- LiRhIn2 intermetallic (Fm-3m, #225): DFT-r2SCAN unscreened plasma frequency 7.1 eV, square root of the mean-square Fermi velocity 0.97 ×10⁶ m/s, total DOS at the Fermi level (both spins) 0.35 per eV per atom, λ 0.37, transport electron-phonon coupling constant 0.39, λtr-weighted median phonon energy 11 meV
- lithium lanthanum neptunium oxide Li2LaNpO6 (R-3, #148): DFT-r2SCAN ΔEf -2.85 eV/atom